Calculated properties

Compound & Space group & Theory & Result \\
\hline
Pb$_3$SnS$_2$Se$_2$ & Pmm2 & r²SCAN & cell volume (Z = 1) 222.1 Å³ \\
Er$_2$RuIr & Fm-3m & r²SCAN & conventional cell volume (Z = 4) 302.1 Å³ \\
Hg$_2$Zn$_2$Se$_3$Te & R3m & PBEsol & unit cell volume (hexagonal axes) 646.9 Å³; number of atoms in the cell 24 \\
Hg$_5$S$_4$Te & I-4m2 & Stillinger-Weber (force field) & unit cell volume 532.2 Å³; number of formula units Z 2 \\
Ti2Ge & P4/nmm & MACE-MPA-0 (machine-learned potential) & unit cell volume (Z = 2) 96.29 Å³; volume per atom 16.05 Å³ \\
Pt2RhCo4Ni & P4/mmm & PBEsol & conventional cell volume (Z = 1) 97.26 Å³; volume per atom 12.16 Å³ \\
ScHf$_3$S$_6$ & C2/m & PBEsol & unit cell volume (Z = 2) 388.0 Å³ \\
In$_2$BP$_2$As & P3m1 & r²SCAN & cell volume 131.0 Å³; number of atoms in the cell 6 \\
Dy$_2$Co$_3$Sn$_2$Si$_3$ & Ibam & PBE & volume of the unit cell 676.4 Å³; number of atoms in the cell 40 \\
ScGaY$_2$N$_4$ & P-42m & PBE & unit cell volume 126.4 Å³; number of atoms in the cell 8; volume per atom 15.80 Å³ \\
TiSiO$_4$ (titanium orthosilicate) & F-43m & PBE+U & unit cell volume 504.3 Å³; number of atoms in the cell 24; volume per atom 21.01 Å³ \\
MoCo23Rh24As24 & Pm & r²SCAN & unit cell volume 940.3 Å³; number of atoms in the cell 72 \\